compound  space group  case  theory  remark  result
ThAsS  P4/nmm, tetragonal  neutral carbon at an interstitial site, 24-atom host supercell  GGA-PBEsol  -  N(E) within ~0.4 eV of EF 0.268 states/eV per atom
RhAuCuZn  F-43m  neutral Zn vacancy, 32-atom cell  r²SCAN  -  N(E) within ~0.4 eV of EF 0.430 states/eV per atom
La3Co2Sn7  P2/m  neutral Sn-on-Co antisite, 24-atom cell  DFT-LDA  -  N(E) within ~0.4 eV of EF 0.487 states/eV per atom
Sr2Pd4P3  I-4m2, tetragonal  substitutional tellurium impurity at the phosphorus site (4-fold site), sublattice concentration 1/15  r²SCAN  -  N(E) within ~0.4 eV of EF 0.373 states/eV per atom
YScAgCu  P4mm, tetragonal  neutral scandium-site vacancy, 32-atom host supercell  GGA-PBEsol  -  N(E) within ~0.4 eV of EF 0.810 states/eV per atom
PdCuTe4  P2/m, monoclinic  substitutional selenium impurity at the tellurium site (next to 1 Cu and 2 Pd), sublattice concentration 1/32  r²SCAN  -  N(E) within ~0.4 eV of EF 0.500 states/eV per atom
VMo3B4  Cmc21, orthorhombic  Cmc21 ordered phase, 50% dissimilar pairs  optB88-vdW  -  N(E) within ~0.4 eV of EF 0.538 states/eV per atom
TiMnGaC  P-6m2  B substituting for C, 1 in 8  HSE  -  N(E) within ~0.4 eV of EF 0.273 states/eV per atom; DOS spin polarization near EF -18.92 %; net spin magnetization integrated over the cell 27.12 μ_B; highest spin moment of any atom 3.694 μ_B
SrCaAuAl  Amm2, orthorhombic  -  r2SCAN+SOC  -  N(E) within ~0.4 eV of EF 0.717 states/eV per atom
Ag5Al3  P-4m2, tetragonal  -  r2SCAN-L  -  N(E) within ~0.4 eV of EF 0.275 states/eV per atom
Ti2ZnN MAX phase  -  substitutional niobium impurity at the titanium site, sublattice concentration 1/16  r²SCAN  -  N(E) within ~0.4 eV of EF 0.494 states/eV per atom
CsTe2O6  Fd-3m, cubic  neutral cesium self-interstitial, 36-atom host supercell  GGA-PBEsol  -  N(E) within ~0.4 eV of EF 0.098 states/eV per atom
Mg3Zr  P4/mmm  neutral H interstitial, 32-atom cell  HSE  -  N(E) within ~0.4 eV of EF 0.427 states/eV per atom
Co4AlIn2Ge  Pmmm  -  PBEsol+SOC  -  N(E) within ~0.4 eV of EF 0.658 states/eV per atom; highest spin moment of any atom 0.585 μ_B; maximum absolute m_orb over all atomic sites 0.037 μ_B
AuCu6Sn5  P-6m2, hexagonal  neutral tin self-interstitial, 36-atom host supercell  AM05  -  N(E) within ~0.4 eV of EF 0.333 states/eV per atom
TaSiTe  P4/nmm, tetragonal  -  rVV10  -  N(E) within ~0.4 eV of EF 0.444 states/eV per atom
RuCu3Zn4  P4/mmm  neutral Ru-on-Zn antisite, 32-atom cell  r²SCAN  -  N(E) within ~0.4 eV of EF 0.396 states/eV per atom
Ta2CuAl5  P4/mmm, tetragonal  neutral aluminum-site vacancy (next to 6 Al, 2 Cu and 4 Ta), 32-atom host supercell  GGA-PBEsol  -  N(E) within ~0.4 eV of EF 0.526 states/eV per atom
CuNiO2  C2/m, monoclinic  uud spin arrangement  GGA-PBEsol  -  N(E) within ~0.4 eV of EF 0.535 states/eV per atom; DOS spin polarization near EF 11.09 %; highest spin moment of any atom 1.017 μ_B; total energy relative to the ferromagnetically initialised calculation 44.60 meV per Ni atom
CuCd5  P4/mmm, tetragonal  -  EV93  -  N(E) within ~0.4 eV of EF 0.356 states/eV per atom
PdNb2S6  C2/m, monoclinic  -  TM  -  N(E) within ~0.4 eV of EF 0.158 states/eV per atom
ordered Zr0.5Ti0.5W2Mo3  C2/m, monoclinic  at the lattice parameters of ZrTiV4Mo6  optPBE-vdW  -  N(E) within ~0.4 eV of EF 0.613 states/eV per atom
RhPt2Zn  Cmmm  neutral Pt vacancy, 32-atom cell  HSE  -  N(E) within ~0.4 eV of EF 0.575 states/eV per atom
Zn3Al  P4/mmm, tetragonal  neutral zinc-site vacancy (next to 4 Al and 8 Zn), 32-atom host supercell  GGA-PBEsol  doubtful  N(E) within ~0.4 eV of EF 0.285 states/eV per atom
ordered W0.5Mo0.5Al  P4mm, tetragonal  -  MS0  -  N(E) within ~0.4 eV of EF 0.496 states/eV per atom
G-phase MnAl12  -  substitutional palladium impurity at the aluminum site, sublattice concentration 1/24  WC  -  N(E) within ~0.4 eV of EF 0.382 states/eV per atom
Hf2NbSe2Te4  P3m1  neutral Se vacancy (site 1 of 2), 36-atom cell  r2SCAN+D3(BJ)+SOC  -  N(E) within ~0.4 eV of EF 0.439 states/eV per atom
NbRh3  Pm-3m, cubic  substitutional copper impurity at the rhodium site, Cu doping level: 16.7%  v2-sregTM  -  N(E) within ~0.4 eV of EF 0.549 states/eV per atom
ordered CoAl0.5In0.5O4  P-1, triclinic  ISPIN = 1  r²SCAN  -  N(E) within ~0.4 eV of EF 0.795 states/eV per atom; energy difference ΔE relative to the calculation started from ferromagnetic (FM) order 404.4 meV per Co atom
Ca2Cu3ZnGa4  P-4m2, tetragonal  substitutional aluminum impurity at the gallium site (site 3 of 3), sublattice concentration 1/16  BEEF-vdW  -  N(E) within ~0.4 eV of EF 0.421 states/eV per atom
PtInF6  P-1, triclinic  neutral fluorine-site vacancy (site 1 of 3), 32-atom host supercell  r²SCAN  doubtful: the average over energy may be far from the value at the Fermi level itself, and can even change the other way  N(E) within ~0.4 eV of EF 0.234 states/eV per atom
Mn2NbVO8  P2/m, monoclinic  -  r²SCAN  -  N(E) within ~0.4 eV of EF 0.243 states/eV per atom; DOS spin polarization near EF 96.95 %; highest spin moment of any atom 3.345 μ_B